compound; symmetry; method; result
La2Ti4O11; P31c; r2SCAN meta-GGA; "cell volume V 768.4 Å³; number of atoms in the cell 68"
CdHgZnTe3; P3m1, trigonal; MACE-MPA-0 (machine-learned potential); cell volume V (Z = 1) 207.1 Å³